Simulation summary

Formula  Space group  Case  Method  Remark  Result
ordered Hf$_{0.5}$Zr$_{0.5}$O$_2$  Pc  complex of an Al-on-Hf substitution and a W-on-Hf substitution, alloy with ordered site occupancy  PBE0  some electrons of Al_Hf–W_Hf(-4) may be the host's own; Al_Hf–W_Hf(-4) may not be converged  transition level above valence band (-2/-4) 5.55 eV
beta-lead(II) oxide  -  C-on-O substitution  DD-RSH-CAM  -  transition level above valence band (+4/+3) 0.87 eV; transition level below conduction band (+4/+3) 2.51 eV